Calculated properties

Ca3ZnON2 (P4/mmm) | DFT (r2SCAN) | mean on site force constant (Ca): 130 N/m | mean on site force constant (Zn): 230 N/m | mean on site force constant (O): 110 N/m | mean on site force constant (N): 177 N/m
GdInO3 (Pnma) | DFT (r2SCAN) | mean on site force constant (Gd): 204 N/m | mean on site force constant (In): 283 N/m | mean on site force constant (O): 163 N/m
Ho(SeO3)Cl (Pnma, no. 62) | DFT (r2SCAN) | mean on site force constant (Ho): 222 N/m | mean on site force constant (Se): 548 N/m | mean on site force constant (Cl): 56 N/m | mean on site force constant (O): 242 N/m
ScAlCO (P63mc, no. 186) | DFT (r2SCAN) | mean on site force constant (Sc): 216 N/m | mean on site force constant (Al): 286 N/m | mean on site force constant (C): 265 N/m | mean on site force constant (O): 204 N/m
SrLaCoO4 (Cmcm, no. 63) | r2SCAN+U | mean on site force constant (Sr): 146 N/m | mean on site force constant (La): 190 N/m | mean on site force constant (Co): 412 N/m | mean on site force constant (O): 163 N/m
Hg4BeSe5 (I-4, no. 82) | r2SCAN+rVV10 | mean on site force constant (Hg): 68 N/m | mean on site force constant (Be): 103 N/m | mean on site force constant (Se): 120 N/m
Y2GeO5 (Pnma) | DFT (r2SCAN) | mean on site force constant (Y): 228 N/m | mean on site force constant (Ge): 494 N/m | mean on site force constant (O): 216 N/m
BaCa3Se4 (P4/mmm, no. 123) | r2SCAN+rVV10 | mean on site force constant (Ba): 115 N/m | mean on site force constant (Ca): 61 N/m | mean on site force constant (Se): 75 N/m
orthorhombic potassium perchlorate | DFT (r2SCAN) | mean on site force constant (K): 32 N/m | mean on site force constant (Cl): 1334 N/m | mean on site force constant (O): 348 N/m
CoInCrS3 (P21/m) | DFT (r2SCAN) | mean on site force constant (Co): 153 N/m | mean on site force constant (In): 17 N/m | mean on site force constant (Cr): 158 N/m | mean on site force constant (S): 125 N/m
YWN3 (P21/m, no. 11) | DFT (r2SCAN) | mean on site force constant (Y): 193 N/m | mean on site force constant (W): 650 N/m | mean on site force constant (N): 280 N/m
Pb2CdO2Br2 (C2/m) | r2SCAN+rVV10 | mean on site force constant (Pb): 116 N/m | mean on site force constant (Cd): 129 N/m | mean on site force constant (O): 132 N/m | mean on site force constant (Br): 44 N/m
TlRaIO6 (P312) | DFT (r2SCAN) | mean on site force constant (Tl): 235 N/m | mean on site force constant (Ra): 79 N/m | mean on site force constant (I): 791 N/m | mean on site force constant (O): 199 N/m
TbPS (Pnma, no. 62) | DFT (r2SCAN) | mean on site force constant (Tb): 139 N/m | mean on site force constant (P): 153 N/m | mean on site force constant (S): 128 N/m
CaCoN3 (C2/m, no. 12) | DFT (r2SCAN) | mean on site force constant (Ca): 107 N/m | mean on site force constant (Co): 385 N/m | mean on site force constant (N): 475 N/m
Sc3GaO6 (R-3, no. 148) | DFT (r2SCAN) | mean on site force constant (Sc): 271 N/m | mean on site force constant (Ga): 275 N/m | mean on site force constant (O): 204 N/m
barium zincate (Cmcm, no. 63) | DFT (r2SCAN) | mean on site force constant (Ba): 109 N/m | mean on site force constant (Zn): 171 N/m | mean on site force constant (O): 131 N/m
ZnInF5 (C2/c, no. 15) | DFT (r2SCAN) | mean on site force constant (Zn): 190 N/m | mean on site force constant (In): 310 N/m | mean on site force constant (F): 119 N/m
BaBe2(BO3)2 (Fddd, no. 70) | DFT (r2SCAN) | mean on site force constant (Ba): 84 N/m | mean on site force constant (Be): 269 N/m | mean on site force constant (B): 663 N/m | mean on site force constant (O): 373 N/m
CaMn2Bi2 (P-3m1) | r2SCAN+rVV10 | mean on site force constant (Ca): 53 N/m | mean on site force constant (Mn): 74 N/m | mean on site force constant (Bi): 103 N/m
MnP-type molybdenum monoarsenide | DFT (r2SCAN) | mean on site force constant (Mo): 212 N/m | mean on site force constant (As): 196 N/m
GdNbO4 (P2/c) | DFT (r2SCAN) | mean on site force constant (Gd): 211 N/m | mean on site force constant (Nb): 551 N/m | mean on site force constant (O): 213 N/m
Ba2FeUO6 (Fm-3m, no. 225) | r2SCAN+U | mean on site force constant (Ba): 90 N/m | mean on site force constant (Fe): 206 N/m | mean on site force constant (U): 511 N/m | mean on site force constant (O): 135 N/m
CdIn4Sb4Se (R3m, no. 160) | r2SCAN+rVV10 | mean on site force constant (Cd): 63 N/m | mean on site force constant (In): 119 N/m | mean on site force constant (Sb): 135 N/m | mean on site force constant (Se): 90 N/m
MgZn2Te3 (Cc, no. 9) | r2SCAN+rVV10 | mean on site force constant (Mg): 85 N/m | mean on site force constant (Zn): 84 N/m | mean on site force constant (Te): 114 N/m
CdSnAsP (I212121, no. 24) | r2SCAN+rVV10 | mean on site force constant (Cd): 92 N/m | mean on site force constant (Sn): 174 N/m | mean on site force constant (As): 152 N/m | mean on site force constant (P): 154 N/m
bismuth metasilicate (C2/c, no. 15) | DFT (r2SCAN) | mean on site force constant (Bi): 181 N/m | mean on site force constant (Si): 685 N/m | mean on site force constant (O): 219 N/m
SnVO(PO4) (P-1, no. 2) | r2SCAN+U | mean on site force constant (Sn): 131 N/m | mean on site force constant (V): 305 N/m | mean on site force constant (P): 955 N/m | mean on site force constant (O): 298 N/m
calcium orthotellurate (P21/c, no. 14) | DFT (r2SCAN) | mean on site force constant (Ca): 138 N/m | mean on site force constant (Te): 763 N/m | mean on site force constant (O): 204 N/m
BaSb2S4 (P21/c, no. 14) | r2SCAN+rVV10 | mean on site force constant (Ba): 61 N/m | mean on site force constant (Sb): 139 N/m | mean on site force constant (S): 95 N/m
RbCr3S3 (P63/m, no. 176) | DFT (r2SCAN) | mean on site force constant (Rb): 23 N/m | mean on site force constant (Cr): 151 N/m | mean on site force constant (S): 122 N/m
PrSbO4 (P21/c, no. 14) | DFT (r2SCAN) | mean on site force constant (Pr): 217 N/m | mean on site force constant (Sb): 548 N/m | mean on site force constant (O): 211 N/m